Simulation summary

Calculations on tetragonal Y₂FeAlC (P4/mmm) with r2SCAN yield a free-carrier plasma energy without interband screening of 3.22 eV, a minimum unscreened ħω_p over polarizations of 2.30 eV, a lowest plasmon frequency of 14.45 eV, a total solar absorptance of an opaque surface of 48 %, a VLT (10 nm film) of 21 % and an energy width ΔE of the hyperbolic window of 0.00 eV. Calculations on hexagonal Sc₆IrP₂ (P6̄2m) with r2SCAN yield a free-carrier plasma energy without interband screening of 2.02 eV, a minimum unscreened ħω_p over polarizations of 1.44 eV, a lowest plasmon frequency of 15.08 eV, a Q_LSP (−ε′/ε″) at 633 nm of 0.23, a total solar absorptance of an opaque surface of 50 % and a VLT (10 nm film) of 43 %.